Computed values

crystal & symmetry & method & remark & energy relative to the fcc structure [meV/atom] \\
\hline
lead (Pb) & #229 & PBE & doubtful: it includes the strain energy of another functional's geometry & 50.60 \\